r²SCAN gives SrCa2F6 in I4/mmm, no. 139 a rms displacement along one axis at 0 K (Sr) of 0.038 Å, a rms displacement along one axis at 0 K (Ca) of 0.047 Å and a rms displacement along one axis at 0 K (F) of 0.062 Å.
r²SCAN predicts that half-Heusler DyNiBi has a rms displacement along one axis at 0 K (Dy) of 0.032 Å, a rms displacement along one axis at 0 K (Ni) of 0.045 Å and a rms displacement along one axis at 0 K (Bi) of 0.030 Å.
r2SCAN+rVV10 predicts that Ba2ZrTe2S2 in I4/mmm, no. 139 has a rms displacement along one axis at 0 K (Ba) of 0.042 Å, a rms displacement along one axis at 0 K (Zr) of 0.039 Å, a rms displacement along one axis at 0 K (Te) of 0.042 Å and a rms displacement along one axis at 0 K (S) of 0.057 Å.
r2SCAN+rVV10 predicts that K3I2Br in P-3m1, no. 164 has a rms displacement along one axis at 0 K (K) of 0.068 Å, a rms displacement along one axis at 0 K (I) of 0.052 Å and a rms displacement along one axis at 0 K (Br) of 0.058 Å.
r²SCAN predicts that Zr2Co in I4/mcm, no. 140 has a rms displacement along one axis at 0 K (Zr) of 0.039 Å and a rms displacement along one axis at 0 K (Co) of 0.045 Å.
r2SCAN+rVV10 gives TlBi2Cl7 in P-1 a rms displacement along one axis at 0 K (Tl) of 0.054 Å, a rms displacement along one axis at 0 K (Bi) of 0.039 Å and a rms displacement along one axis at 0 K (Cl) of 0.067 Å.
r2SCAN+U predicts that Mn3(BO3)2 in Pnnm has a rms displacement along one axis at 0 K (Mn) of 0.045 Å, a rms displacement along one axis at 0 K (B) of 0.053 Å and a rms displacement along one axis at 0 K (O) of 0.056 Å.
r2SCAN+rVV10 predicts that GaSCl in Pmn21 has a rms displacement along one axis at 0 K (Ga) of 0.046 Å, a rms displacement along one axis at 0 K (S) of 0.051 Å and a rms displacement along one axis at 0 K (Cl) of 0.065 Å.
r2SCAN+rVV10 gives Sr2SnSbAs in P21/m, no. 11 a rms displacement along one axis at 0 K (Sr) of 0.047 Å, a rms displacement along one axis at 0 K (Sn) of 0.043 Å, a rms displacement along one axis at 0 K (Sb) of 0.044 Å and a rms displacement along one axis at 0 K (As) of 0.046 Å.
r2SCAN+U gives rutile MnF2 a rms displacement along one axis at 0 K (Mn) of 0.046 Å and a rms displacement along one axis at 0 K (F) of 0.068 Å.
r²SCAN predicts that ZnCr5Se8 in F-43m has a rms displacement along one axis at 0 K (Zn) of 0.047 Å, a rms displacement along one axis at 0 K (Cr) of 0.044 Å and a rms displacement along one axis at 0 K (Se) of 0.042 Å.
r²SCAN gives LaGa2 in P6/mmm, no. 191 a rms displacement along one axis at 0 K (La) of 0.036 Å and a rms displacement along one axis at 0 K (Ga) of 0.047 Å.